Task: estimate the rev-vdW-DF2 result for C₃Se₂ (Cmce, no. 64).
Answer: cell volume (20 atoms) 446.5 Å³